DFT results

Sb2SeS2 (C2/m)
functional: r2SCAN with spin–orbit coupling
valence-band spin splitting: 0.00 meV
spin-splitting coefficient αVB: 0.00 eV Å
SOC-induced conduction-band spin splitting: 0.00 meV
spin-splitting coefficient α for conduction electrons: 0.00 eV Å

Ba3GeO5 (P4/ncc)
functional: r2SCAN with spin–orbit coupling
valence-band spin splitting: 0.00 meV
spin-splitting coefficient αVB: 0.00 eV Å
SOC-induced conduction-band spin splitting: 0.00 meV
spin-splitting coefficient α for conduction electrons: 0.00 eV Å

monoclinic C₁₆H₁₄N₄O (P2₁)
functional: r2SCAN with spin–orbit coupling
valence-band spin splitting: 0.00 meV
SOC-induced conduction-band spin splitting: 0.00 meV

monoclinic I4 Li1 Y1 (P2/m)
functional: r2SCAN with spin–orbit coupling
valence-band spin splitting: 0.00 meV
spin-splitting coefficient αVB: 0.00 eV Å
SOC-induced conduction-band spin splitting: 0.00 meV
spin-splitting coefficient α for conduction electrons: 0.00 eV Å